{"formula": "ThNBr", "sg": "P4/nmm", "case": "C on N's site", "xc": "DD-RSH-CAM", "remark": "further charges may be stable", "ε(+3/−1) − E_v [eV]": 1.91, "E_c − ε(+3/−1) [eV]": 2.24}
{"formula": "BaNb2O6", "sg": "Pbam", "case": "O vacancy, site 4g at 0.09 0.35 0", "xc": "HSE06", "remark": "further charges may be stable", "ε(+2/+1) − E_v [eV]": 3.62, "E_c − ε(+2/+1) [eV]": 0.46}
{"formula": "tetragonal CaWO4", "case": "tungsten-site niobium (Nb_W)", "xc": "r²SCAN with HSE06 band edges", "remark": "further charges may be stable", "ε(0/−1) − E_v [eV]": 1.48, "E_c − ε(0/−1) [eV]": 4.20}
{"formula": "Ag2Ti4O9", "sg": "#12", "case": "titanium-site niobium (Nb_Ti), site 4i at 0.39 0 0.14", "xc": "DD-RSH-CAM", "remark": "further charges may be stable", "ε(+1/0) − E_v [eV]": 2.82}
{"formula": "La2MgPtO6", "sg": "#14", "case": "oxygen-site fluorine (F_O), site 4e at 0.34 0.21 0.04", "xc": "HSE06", "ε(+1/0) − E_v [eV]": 2.00, "E_c − ε(+1/0) [eV]": 1.90, "ε(0/−1) − E_v [eV]": 2.54, "E_c − ε(0/−1) [eV]": 1.36}
{"formula": "Ag2SnSeS2", "sg": "#36", "case": "tin-site aluminum (Al_Sn)", "xc": "r²SCAN+rVV10 with HSE06 band edges", "ε(0/−1) − E_v [eV]": 0.07, "E_c − ε(0/−1) [eV]": 0.97}
{"formula": "HfO2", "sg": "#29", "case": "hafnium vacancy (V_Hf)", "xc": "HSE06", "remark": "the host may rearrange around v_Hf(-1); v_Hf can rearrange into a lower defect", "ε(−1/−2) − E_v [eV]": 1.88, "E_c − ε(−1/−2) [eV]": 4.20}
{"formula": "SrAl2S4", "sg": "#70", "case": "aluminum vacancy (V_Al), site 32h at 0.08 0.3 0.25", "xc": "r²SCAN with HSE06 band edges", "remark": "further charges may be stable", "ε(−2/−3) − E_v [eV]": 2.97, "E_c − ε(−2/−3) [eV]": 1.85}
{"formula": "bixbyite In2O3", "sg": "Ia-3", "case": "C on O's site next to W on In's site", "xc": "r2SCAN", "remark": "C_O–W_In(+6) has rearranged away from the named sites; the host may rearrange around C_O–W_In(+6); C_O–W_In(+6) may not be converged; C_O–W_In(+5) has rearranged away from the named sites; the host may rearrange around C_O–W_In(+5); C_O–W_In(+5) may not be converged; a level of C_O–W_In may be missing", "ε(+6/+5) − E_v [eV]": 0.30}
{"formula": "B6O", "sg": "#166", "case": "oxygen-site chlorine (Cl_O)", "xc": "r²SCAN with HSE06 band edges", "remark": "further charges may be stable", "ε(+1/0) − E_v [eV]": 2.70, "E_c − ε(+1/0) [eV]": 0.11}
{"formula": "ordered Mg0.5Zn0.5Te", "sg": "#115", "case": "hydrogen interstitial defect (H_i)", "xc": "r²SCAN+rVV10 with HSE06 band edges", "ε(+1/−1) − E_v [eV]": 1.14, "E_c − ε(+1/−1) [eV]": 1.41}
{"formula": "Cu2HgGeTe2Se2", "sg": "#5", "case": "copper-site magnesium (Mg_Cu)", "xc": "HSE06", "remark": "further charges may be stable", "ε(+1/0) − E_v [eV]": 0.42, "E_c − ε(+1/0) [eV]": 0.00}
{"formula": "AgInS2", "sg": "#33", "case": "sulfur-site fluorine (F_S), site 4a at 0.09 0.13 0.38", "xc": "HSE06", "ε(+1/0) − E_v [eV]": 1.58, "E_c − ε(+1/0) [eV]": 0.02}
{"formula": "ordered Hg0.5Cd0.5S", "sg": "#31", "case": "mercury-site lithium (Li_Hg)", "xc": "DD-RSH-CAM", "ε(+1/−1) − E_v [eV]": 0.59, "E_c − ε(+1/−1) [eV]": 1.01}
{"formula": "Ba2GaNbO6", "sg": "#225", "case": "gallium-site silicon (Si_Ga)", "xc": "r²SCAN with HSE06 band edges", "remark": "further charges may be stable", "ε(+1/0) − E_v [eV]": 4.06, "E_c − ε(+1/0) [eV]": 0.75}
{"formula": "MgO", "case": "magnesium-site boron complexed with the oxygen vacancy (B_Mg–V_O)", "xc": "HSE06", "remark": "B_Mg–v_O can rearrange into a lower defect", "ε(+3/+2) − E_v [eV]": 2.74, "E_c − ε(+3/+2) [eV]": 3.80, "ε(+2/+1) − E_v [eV]": 3.86, "E_c − ε(+2/+1) [eV]": 2.68, "ε(+1/0) − E_v [eV]": 5.32, "E_c − ε(+1/0) [eV]": 1.22}